Computed values

* SrCo3(P2O7)2 in P2_1/c: DFT-HSE06 electronic dielectric constant 2.88, index of refraction 1.70, optical anisotropy Δn 0.029, below-gap reflectance 0.067, electronic polarizability 23.5 Å³ per formula unit
* Sc2MgRh4Ga in R-3m: DFT-r2SCAN ρλ along the worst axis 16.1 ×10⁻¹⁶ Ω m²
* C12H12CuN2O7S in P-1: r2SCAN+rVV10 electron DOS effective mass 16 m_0, effective density of states at the conduction band edge at room temperature 1.5e+21 cm⁻³, energy offset of the next same-spin conduction band 1.11 eV, effective mass (holes) 5.1 m_0, valence band DOS mass 8.0 m_0, effective density of states at the valence band edge at room temperature 5.7e+20 cm⁻³
* Ca2Au9Bi in R-3m: DFT-r2SCAN unscreened Drude ħω_p 3.85 eV, smallest principal Drude plasma energy ħω_p 3.43 eV, plasmonic FOM (−Re ε/Im ε) at 633 nm 0.40, solar absorptivity of the opaque material 37 %, VLT (10 nm film) 26 %, width of the photon-energy range with hyperbolic dispersion 0.00 eV
* Si6C5Sn in P3m1, at 1 GPa: GFN1-xTB (tight binding) calculated energy band gap 0.00 eV
* PdHf3O8 in P1: DFT-r2SCAN formation energy -2.90 eV/atom
* La2NiAgZn in P2_1/m: DFT-r2SCAN (remark: metallic, and in good metals electrons carry most of the heat) B/G 4.28, speed of longitudinal sound waves 3.12 km s⁻¹, transverse sound velocity 1.32 km s⁻¹, average speed of sound 1.49 km s⁻¹, ΘD 155 K, minimum lattice contribution to the thermal conductivity 0.39 W/m-K
* Ga3AlNAs3 in Cm: MACE-MPA-0 (machine-learned potential) lowest zone-centre optic mode frequency (negative when imaginary) 62.40 cm⁻¹